| Formula | Symmetry | Functional | Result |
|---|---|---|---|
| NbFeNiAs | R3m, rhombohedral | r2SCAN+rVV10 | volume of the unit cell (hexagonal axes, Z = 3) 159.2 Å³; volume per atom 13.27 Å³ |
| Fe3OF5 | P21, monoclinic | r2SCAN+U | volume of the unit cell (18 atoms) 212.8 Å³ |
| BaAg2SnSe4 | I222 | PBE | volume of the unit cell 472.3 Å³; number of atoms in the cell 16 |
| LiSr2Ge3 | Fmmm, orthorhombic | r2SCAN | volume of the unit cell (Z = 8) 1198 Å³ |
| cubic InN | - | mBEEF | volume of the unit cell 125.6 Å³; number of formula units Z 4 |
| AlGaP2 | P-4m2, tetragonal | PBEsol | volume of the unit cell 81.05 Å³; number of formula units Z 1; volume per atom 20.26 Å³ |
| Si2(CN2)N2 | C2, monoclinic | r2SCAN+rVV10 | volume of the unit cell (28 atoms) 355.6 Å³; volume per atom 12.70 Å³ |
| CrCo5 | P1 | PET-OMat-S (machine-learned potential) | volume of the unit cell 64.68 Å³; number of atoms in the cell 6 |
| TaMo5Pt2 | P-4m2, tetragonal | PBEsol | volume of the unit cell (8 atoms) 124.1 Å³ |
| Zn4Sb2S | P4/mmm, tetragonal | PBE | volume of the unit cell 162.8 Å³; number of formula units Z 1 |
| BaSrAuSi3 | Fmmm, orthorhombic | r2SCAN | volume of the unit cell 1200 Å³; number of atoms in the cell 48; volume per atom 24.99 Å³ |
| LuSbTe | I4/mmm | r2SCAN | volume of the unit cell 328.5 Å³; number of formula units Z 4; volume per atom 27.38 Å³ |